Simulation summary

Q: What does r²SCAN+rVV10 give for TlAgTcCl6 (#163)?
A: The E_above_hull is 65 meV atom⁻¹, the cohesive energy (E_coh) is 3.23 eV per atom, the crystal density is 4.12 g/cc and the formation energy with SOC is -0.984 eV per atom.